DFT results

| Compound | Space group | Method | Elastic shear modulus [GPa] | E [GPa] | Poisson's ratio | Volumetric mass density [g/cm^3] | Bulk modulus [GPa] | Elastic anisotropy index Aᵁ |
|---|---|---|---|---|---|---|---|---|
| triclinic Ag<sub>5</sub>Au<sub>3</sub>S<sub>4</sub> | P1 | r2SCAN meta-GGA | 9.0 | 25.6 | 0.42 | 8.30 | 44.6 | 4.6 |